DFT results

PET-MAD-S 1.6 (machine-learned potential) run on CdZn4Se5 in I-4m2, tetragonal finished: conventional cell volume = 477.2 Å³, number of formula units Z = 2, volume per atom = 23.86 Å³
DFT (PBE) run on Ba2ScTaO6 in P4/mmm, tetragonal finished: volume of the conventional unit cell (10 atoms) = 143.6 Å³
DFT (r2SCAN) run on Zr3Ti3Al2Si in P-62m finished: unit cell volume = 168.0 Å³, number of formula units Z = 1, volume per atom = 18.67 Å³
DFT (r2SCAN) run on SrCaNi2H6 in P4/nmm, tetragonal finished: unit cell volume = 186.2 Å³, number of formula units Z = 2
DFT (r2SCAN) run on ZrNbPd14 in P4/mmm, tetragonal finished: volume of the unit cell = 245.1 Å³, number of formula units Z = 1
DFT (PBEsol) run on Co4Ni5 in I4/mmm, tetragonal finished: volume of the conventional unit cell = 186.9 Å³, number of formula units Z = 2
DFT (PBE) run on Cs2KCrCl5 in I4/mcm, tetragonal finished: volume of the unit cell (Z = 4) = 1301 Å³, volume per atom = 36.15 Å³
PBE+D3(BJ) run on MoTaSTe3 in P3m1, trigonal finished: unit-cell volume = 138.3 Å³, number of formula units Z = 1, volume per atom = 23.05 Å³